We ran r2SCAN shifted to the HSE06 gap on Rb3KMg2Sn2 [Pm] and found that its theoretical onset above band gap is 0.40 eV, its onset of direct absorption at 10 per μm is 1.49 eV, its direct absorption at 589 nm is 64 per μm and its efficiency of an ideal solar cell 0.5 μm thick by direct absorption is 9.1 %.

When K3Bi2ScTe6 [C2/m] is calculated with r2SCAN+rVV10 shifted to the HSE06 gap, the theoretical onset above band gap is 0.19 eV, the onset of direct absorption at 10 per μm is 2.31 eV, the direct absorption at 589 nm is 0.00 per μm and the efficiency of an ideal solar cell 0.5 μm thick by direct absorption is 14.7 %.

When Bi3SbSe6 [P21/m, monoclinic] is calculated with r2SCAN+rVV10 shifted to the HSE06 gap, the theoretical onset above band gap is 0.15 eV, the onset of direct absorption at 10 per μm is 1.82 eV, the direct absorption at 589 nm is 22 per μm and the efficiency of an ideal solar cell 0.5 μm thick by direct absorption is 28.6 %.

When NpBr4 [P2/c, monoclinic] is calculated with r2SCAN+rVV10 shifted to the HSE06 gap, the theoretical onset above band gap is 0.11 eV, the onset of direct absorption at 10 per μm is 3.70 eV, the direct absorption at 589 nm is 0.00 per μm and the efficiency of an ideal solar cell 0.5 μm thick by direct absorption is 13.5 %.